{"formula": "UMn2Ge2", "sg": "No. 139", "xc": "r2SCAN", "ωp [eV]": 1.92, "vF,rms [×10⁵ m/s]": 1.95, "ρλ [×10⁻¹⁶ Ω m²]": 30.2, "ωp,min [eV]": 1.80, "highest plasma frequency ωp in any direction [eV]": 2.14, "product of resistivity and electron mean free path along the most favourable axis [×10⁻¹⁶ Ω m²]": 25.3}
{"formula": "La2CeAu2Zn2Si4", "sg": "No. 71", "xc": "r2SCAN", "ωp [eV]": 2.75, "vF,rms [×10⁵ m/s]": 4.09, "ρλ [×10⁻¹⁶ Ω m²]": 30.2, "ωp,min [eV]": 1.84, "highest plasma frequency ωp in any direction [eV]": 3.20, "product of resistivity and electron mean free path along the most favourable axis [×10⁻¹⁶ Ω m²]": 21.0}
{"formula": "V2Mn3CoGa2", "sg": "No. 160", "xc": "r2SCAN", "ωp [eV]": 3.10, "vF,rms [×10⁵ m/s]": 3.43, "ρλ [×10⁻¹⁶ Ω m²]": 19.8, "ωp,min [eV]": 2.91, "highest plasma frequency ωp in any direction [eV]": 3.19, "product of resistivity and electron mean free path along the most favourable axis [×10⁻¹⁶ Ω m²]": 17.9}
{"formula": "MnNi9Zn2", "sg": "No. 123", "xc": "r2SCAN", "ωp [eV]": 4.94, "vF,rms [×10⁵ m/s]": 3.91, "ρλ [×10⁻¹⁶ Ω m²]": 9.25, "ωp,min [eV]": 4.74, "highest plasma frequency ωp in any direction [eV]": 5.04, "product of resistivity and electron mean free path along the most favourable axis [×10⁻¹⁶ Ω m²]": 8.70}
{"formula": "Y3HfPd12", "sg": "No. 123", "xc": "r2SCAN", "ωp [eV]": 3.83, "vF,rms [×10⁵ m/s]": 6.23, "ρλ [×10⁻¹⁶ Ω m²]": 22.4, "ωp,min [eV]": 3.72, "highest plasma frequency ωp in any direction [eV]": 3.89, "product of resistivity and electron mean free path along the most favourable axis [×10⁻¹⁶ Ω m²]": 20.3}
{"formula": "La3MgN3", "sg": "No. 123", "xc": "r2SCAN", "ωp [eV]": 2.60, "vF,rms [×10⁵ m/s]": 3.39, "ρλ [×10⁻¹⁶ Ω m²]": 29.0, "ωp,min [eV]": 2.32, "highest plasma frequency ωp in any direction [eV]": 3.08, "product of resistivity and electron mean free path along the most favourable axis [×10⁻¹⁶ Ω m²]": 20.2}
{"formula": "NiPd6Au2", "sg": "No. 69", "xc": "r2SCAN", "ωp [eV]": 5.45, "vF,rms [×10⁵ m/s]": 4.64, "ρλ [×10⁻¹⁶ Ω m²]": 9.68, "ωp,min [eV]": 5.19, "highest plasma frequency ωp in any direction [eV]": 5.59, "product of resistivity and electron mean free path along the most favourable axis [×10⁻¹⁶ Ω m²]": 8.92}
{"formula": "Ta4FeNi", "sg": "No. 97", "xc": "r2SCAN", "ωp [eV]": 3.24, "vF,rms [×10⁵ m/s]": 2.77, "ρλ [×10⁻¹⁶ Ω m²]": 13.9, "ωp,min [eV]": 3.19, "highest plasma frequency ωp in any direction [eV]": 3.36, "product of resistivity and electron mean free path along the most favourable axis [×10⁻¹⁶ Ω m²]": 12.4}
{"formula": "YIr4Sn6", "sg": "No. 121", "xc": "r2SCAN", "ωp [eV]": 2.86, "vF,rms [×10⁵ m/s]": 4.62, "ρλ [×10⁻¹⁶ Ω m²]": 30.3, "ωp,min [eV]": 1.94, "highest plasma frequency ωp in any direction [eV]": 3.22, "product of resistivity and electron mean free path along the most favourable axis [×10⁻¹⁶ Ω m²]": 24.7}
{"formula": "Sc5Pd4Ga", "sg": "No. 123", "xc": "r2SCAN", "ωp [eV]": 5.11, "vF,rms [×10⁵ m/s]": 5.53, "ρλ [×10⁻¹⁶ Ω m²]": 11.0, "ωp,min [eV]": 4.21, "highest plasma frequency ωp in any direction [eV]": 5.51, "product of resistivity and electron mean free path along the most favourable axis [×10⁻¹⁶ Ω m²]": 9.77}
{"formula": "Mg3Co2Ga", "sg": "No. 227", "xc": "r2SCAN", "ωp [eV]": 1.76, "vF,rms [×10⁵ m/s]": 2.16, "ρλ [×10⁻¹⁶ Ω m²]": 40.8, "transport spin polarization Pt [%]": 68}
{"formula": "Sc2Al", "sg": "P63/mmc", "xc": "r2SCAN", "ωp [eV]": 2.82, "vF,rms [×10⁵ m/s]": 2.65, "ρλ [×10⁻¹⁶ Ω m²]": 17.8, "ωp,min [eV]": 2.64, "highest plasma frequency ωp in any direction [eV]": 3.13, "product of resistivity and electron mean free path along the most favourable axis [×10⁻¹⁶ Ω m²]": 14.6}
{"formula": "V2AuSn", "sg": "No. 139", "xc": "r2SCAN", "ωp [eV]": 3.60, "vF,rms [×10⁵ m/s]": 4.37, "ρλ [×10⁻¹⁶ Ω m²]": 18.3, "ωp,min [eV]": 3.57, "highest plasma frequency ωp in any direction [eV]": 3.62, "product of resistivity and electron mean free path along the most favourable axis [×10⁻¹⁶ Ω m²]": 14.6}
{"formula": "TaNbS4", "sg": "No. 187", "xc": "r2SCAN+rVV10", "ωp [eV]": 1.98, "vF,rms [×10⁵ m/s]": 2.65, "ρλ [×10⁻¹⁶ Ω m²]": 37.6, "ωp,min [eV]": 1.09, "highest plasma frequency ωp in any direction [eV]": 2.29, "product of resistivity and electron mean free path along the most favourable axis [×10⁻¹⁶ Ω m²]": 29.5}
{"formula": "Ti6PtGa", "sg": "No. 200", "xc": "r2SCAN", "ωp [eV]": 2.89, "vF,rms [×10⁵ m/s]": 2.22, "ρλ [×10⁻¹⁶ Ω m²]": 14.1, "transport spin polarization Pt [%]": 7}
{"formula": "Ti2IrPd", "sg": "P4/mmm", "xc": "r2SCAN", "ωp [eV]": 4.25, "vF,rms [×10⁵ m/s]": 3.88, "ρλ [×10⁻¹⁶ Ω m²]": 11.6, "ωp,min [eV]": 2.35, "highest plasma frequency ωp in any direction [eV]": 4.93, "product of resistivity and electron mean free path along the most favourable axis [×10⁻¹⁶ Ω m²]": 8.78}
{"formula": "Na2Sn3Te6", "sg": "No. 12", "xc": "r2SCAN+rVV10", "ωp [eV]": 3.05, "vF,rms [×10⁵ m/s]": 5.37, "ρλ [×10⁻¹⁶ Ω m²]": 30.5, "ωp,min [eV]": 1.82, "highest plasma frequency ωp in any direction [eV]": 3.51, "product of resistivity and electron mean free path along the most favourable axis [×10⁻¹⁶ Ω m²]": 23.5}
{"formula": "Ti4ZnAlN2", "sg": "P-6m2", "xc": "r2SCAN", "ωp [eV]": 2.40, "vF,rms [×10⁵ m/s]": 2.84, "ρλ [×10⁻¹⁶ Ω m²]": 25.8, "ωp,min [eV]": 1.73, "highest plasma frequency ωp in any direction [eV]": 2.68, "product of resistivity and electron mean free path along the most favourable axis [×10⁻¹⁶ Ω m²]": 22.5}
{"formula": "La2Y3Co2", "sg": "No. 12", "xc": "r2SCAN", "ωp [eV]": 2.58, "vF,rms [×10⁵ m/s]": 2.93, "ρλ [×10⁻¹⁶ Ω m²]": 23.1, "ωp,min [eV]": 2.22, "highest plasma frequency ωp in any direction [eV]": 2.98, "product of resistivity and electron mean free path along the most favourable axis [×10⁻¹⁶ Ω m²]": 18.1}
{"formula": "Ta2WFe", "sg": "P4/mmm", "xc": "r2SCAN", "ωp [eV]": 5.37, "vF,rms [×10⁵ m/s]": 5.33, "ρλ [×10⁻¹⁶ Ω m²]": 9.98, "ωp,min [eV]": 5.35, "highest plasma frequency ωp in any direction [eV]": 5.39, "product of resistivity and electron mean free path along the most favourable axis [×10⁻¹⁶ Ω m²]": 9.76}
{"formula": "Nb2Mn3Ru", "sg": "No. 194", "xc": "r2SCAN", "ωp [eV]": 1.68, "vF,rms [×10⁵ m/s]": 1.40, "ρλ [×10⁻¹⁶ Ω m²]": 26.4, "ωp,min [eV]": 1.64, "highest plasma frequency ωp in any direction [eV]": 1.69, "product of resistivity and electron mean free path along the most favourable axis [×10⁻¹⁶ Ω m²]": 26.2}
{"formula": "Dy5Tl3", "sg": "No. 193", "xc": "r2SCAN", "ωp [eV]": 1.77, "vF,rms [×10⁵ m/s]": 1.81, "ρλ [×10⁻¹⁶ Ω m²]": 32.4, "ωp,min [eV]": 1.62, "highest plasma frequency ωp in any direction [eV]": 2.04, "product of resistivity and electron mean free path along the most favourable axis [×10⁻¹⁶ Ω m²]": 24.0}
{"formula": "Pd3ZnIn3", "sg": "R-3m", "xc": "r2SCAN", "ωp [eV]": 7.23, "vF,rms [×10⁵ m/s]": 9.99, "ρλ [×10⁻¹⁶ Ω m²]": 9.71, "ωp,min [eV]": 7.21, "highest plasma frequency ωp in any direction [eV]": 7.27, "product of resistivity and electron mean free path along the most favourable axis [×10⁻¹⁶ Ω m²]": 9.55}
{"formula": "Co4PdGa5", "sg": "No. 123", "xc": "r2SCAN", "ωp [eV]": 4.46, "vF,rms [×10⁵ m/s]": 5.31, "ρλ [×10⁻¹⁶ Ω m²]": 13.9, "ωp,min [eV]": 2.38, "highest plasma frequency ωp in any direction [eV]": 5.19, "product of resistivity and electron mean free path along the most favourable axis [×10⁻¹⁶ Ω m²]": 10.1}